crystal  space group  theory  result
chalcopyrite AgGaS2  I-42d  r2SCAN shifted to the HSE06 gap  calculated onset above band gap 0.13 eV; onset of direct absorption at 10 per μm 3.53 eV; direct absorption at 589 nm 0.00 per μm; efficiency of an ideal solar cell 0.5 μm thick by direct absorption 14.2 %
La<sub>4</sub>CuO<sub>7</sub>  C2/m, monoclinic  r2SCAN shifted to the HSE06 gap  calculated onset above band gap 0.11 eV; onset of direct absorption at 10 per μm 3.35 eV; direct absorption at 589 nm 0.00 per μm; efficiency of an ideal solar cell 0.5 μm thick by direct absorption 1.9 %
Ba<sub>3</sub>CuPu<sub>2</sub>O<sub>9</sub>  C2/m, monoclinic  r2SCAN shifted to the HSE06 gap  calculated onset above band gap 0.21 eV; onset of direct absorption at 10 per μm 3.38 eV; direct absorption at 589 nm 0.00 per μm; efficiency of an ideal solar cell 0.5 μm thick by direct absorption 5.3 %
RbGdTe2  R-3m  r2SCAN+rVV10 shifted to the HSE06 gap  calculated onset above band gap 0.29 eV; onset of direct absorption at 10 per μm 2.79 eV; direct absorption at 589 nm 0.11 per μm; efficiency of an ideal solar cell 0.5 μm thick by direct absorption 14.7 %
AgRhSe2  R-3m  r2SCAN shifted to the HSE06 gap  calculated onset above band gap 0.81 eV; onset of direct absorption at 10 per μm 1.81 eV; direct absorption at 589 nm 22 per μm; efficiency of an ideal solar cell 0.5 μm thick by direct absorption 12.0 %
Fr<sub>3</sub>Pu<sub>2</sub>Cl<sub>8</sub>  P-1, triclinic  r2SCAN+rVV10 shifted to the HSE06 gap  calculated onset above band gap 0.01 eV; direct absorption at 589 nm 0.91 per μm
KMnPuTe<sub>3</sub>  P2<sub>1</sub>/m, monoclinic  r2SCAN+rVV10 shifted to the HSE06 gap  calculated onset above band gap 0.19 eV; onset of direct absorption at 10 per μm 2.30 eV; direct absorption at 589 nm 3.3 per μm; efficiency of an ideal solar cell 0.5 μm thick by direct absorption 20.4 %
LaZr<sub>9</sub>O<sub>20</sub>  P1, triclinic  r2SCAN shifted to the HSE06 gap  calculated onset above band gap 0.09 eV; onset of direct absorption at 10 per μm 6.13 eV; direct absorption at 589 nm 0.00 per μm; efficiency of an ideal solar cell 0.5 μm thick by direct absorption 13.8 %